Simulation summary

We ran DFT (r2SCAN) on the (110) surface of Zn3WN4 (Pmn21) (ending in Zn over N and Zn) and found that its out-of-plane displacement of outer zinc atoms (positive away from the slab centre) is -0.29 angstrom. We ran r2SCAN+rVV10 on a (101)-oriented surface of tetragonal Ga2TeSe4 (I4/m, no. 87) (outermost layer Se, subsurface Ga) and found that its out-of-plane displacement of outer selenium atoms (positive away from the slab centre) is 0.24 angstrom. When the (131) surface of PbSe (Cmcm) (ending in PbSe over PbSe) is calculated with r2SCAN+rVV10, the out-of-plane displacement of outer selenium atoms (positive away from the slab centre) is 0.02 angstrom and the out-of-plane displacement of outer lead atoms (positive away from the slab centre) is -0.14 angstrom. We ran DFT (r2SCAN) on a (110)-oriented surface of orthorhombic Mn5Co (Cmmm, no. 65) (outermost layer half a layer of Mn, subsurface Mn, Mn and Co) and found that its out-of-plane displacement of outer manganese atoms (positive away from the slab centre) is -0.09 angstrom.